Computed values

| formula | space group | theory | volume of the unit cell [Å³] | number of formula units Z | volume per atom [Å³] |
|---|---|---|---|---|---|
| VMn2Ge | Fm-3m | r2SCAN | 222.2 | 4 | 13.89 |